DFT results

r2SCAN predicts that Ca5N2S2 in C2/m, #12 has a unit cell volume (Z = 2) of 371.6 Å³ and a volume per atom of 20.65 Å³. optPBE-vdW predicts that Na2ScBiSe2S2 in P2/m, #10 has a unit-cell volume (Z = 1) of 192.4 Å³. r2SCAN+D3(BJ) predicts that C8H8O2Te2 in P-1, #2 has a conventional cell volume (20 atoms) of 230.7 Å³ and a volume per atom of 11.54 Å³. PBE gives galena (lead sulfide) in Fm-3m, #225 a conventional cell volume (8 atoms) of 216.3 Å³. PBEsol gives CsCl-type MnZn (remark: not the ground state) a volume of the conventional unit cell of 25.32 Å³, a number of formula units Z of 1 and a volume per atom of 12.66 Å³. r2SCAN+rVV10 predicts that Cu2HgGeTe2S2 in C2 has a unit-cell volume of 378.1 Å³ and a number of formula units Z of 2. r2SCAN+D3(BJ)-ATM gives YSn in Cmcm a unit cell volume (8 atoms) of 217.7 Å³. vdW-DF3-opt2 predicts that ordered GeTe0.5Se0.5 in P4/mmm, #123 has a cell volume V of 97.91 Å³ and a number of atoms in the cell of 4. optB86b-vdW gives BiAsSe3 in R3m, #160 a cell volume (hexagonal axes, Z = 3) of 388.1 Å³. r2SCAN gives La4YZr3Bi2Sb2 in C2, #5 a unit cell volume (24 atoms) of 710.9 Å³. PET-OMat-S (machine-learned potential) gives Ge5Si5C2 in Cm a cell volume V of 428.6 Å³ and a number of atoms in the cell of 24. HSEsol gives Y2RuCoZn in Imm2 a volume of the conventional unit cell of 184.4 Å³ and a number of atoms in the cell of 10. r2SCAN gives LaB2N3 in Cmc21, #36 a conventional cell volume (24 atoms) of 296.9 Å³ and a volume per atom of 12.37 Å³. r2SCAN+U gives rhombohedral La2NiMnO6 in R-3 a unit cell volume (hexagonal axes, Z = 3) of 349.2 Å³. r2SCAN predicts that lithium potassium molybdate (KLiMoO4) in Cc, #9 has a unit cell volume of 472.6 Å³, a number of atoms in the cell of 28 and a volume per atom of 16.88 Å³. optB88-vdW gives In2Al3As4Sb in Imm2, #44 a cell volume V of 549.6 Å³ and a number of formula units Z of 2. AM05 gives InGa2N3 in I-4m2, #119 a unit-cell volume (12 atoms) of 154.4 Å³ and a volume per atom of 12.86 Å³. PET-OMat-S (machine-learned potential) predicts that W2IrRu in P4/mmm, #123 has a volume of the unit cell (4 atoms) of 60.40 Å³. HSE06 gives Na8MgIn6TiS16 in R-3m, #166 a cell volume (hexagonal axes, 96 atoms) of 1987 Å³ and a volume per atom of 20.70 Å³. PBEsol predicts that CuGaSn in F-43m, #216 has a unit cell volume of 224.9 Å³, a number of atoms in the cell of 12 and a volume per atom of 18.74 Å³. LDA predicts that Al3GaP4 in P-43m has a unit-cell volume of 160.7 Å³ and a number of formula units Z of 1. r2SCAN+rVV10 predicts that baddeleyite-type scandium oxyfluoride has a unit cell volume of 136.1 Å³ and a number of formula units Z of 4. PBE gives MnGa2 in P4/mmm, #123 a unit-cell volume (Z = 1) of 45.60 Å³. PET-OMat-S (machine-learned potential) gives ZrMoN2 in Amm2, #38 a unit-cell volume of 178.6 Å³ and a number of formula units Z of 4. PBE gives VNbCS in R3m, #160 a unit cell volume (hexagonal axes) of 153.3 Å³ and a number of formula units Z of 3. r2SCAN+U gives CsCoVF6 in Imma, #74 a volume of the conventional unit cell of 571.3 Å³ and a number of formula units Z of 4. PET-MAD-S 1.6 (machine-learned potential) predicts that LaRh2Zn5 in Immm has a unit cell volume (16 atoms) of 281.0 Å³. PBEsol gives MoRu in P-6m2, #187 a unit-cell volume (2 atoms) of 28.60 Å³. PET-MAD-S 1.6 (machine-learned potential) predicts that BaSrTi2O6 in Fm-3m has a conventional cell volume of 494.1 Å³ and a number of atoms in the cell of 40. HSE06 predicts that BaSrIrGa in R3m, #160 has a unit cell volume (hexagonal axes) of 421.8 Å³ and a number of atoms in the cell of 12. SevenNet-l3i5 (machine-learned potential) gives RuCo3 in R-3m, #166 a unit-cell volume (hexagonal axes, 12 atoms) of 142.8 Å³ and a volume per atom of 11.90 Å³. r2SCAN gives TiIr2Al in P4/mmm, #123 a unit cell volume (4 atoms) of 57.10 Å³.